an YNi contact to AlN (0001) was studied in r²SCAN with HSE06 band edges (remark: this method failed its lab check), where its φBn equals 2.59 eV and its φBp equals 3.02 eV. Li2TiV3O8 in R-3m was studied in r²SCAN+U, where its saturation magnetic polarisation Js equals 0.41 T and its spin polarization at the Fermi level equals 100 %.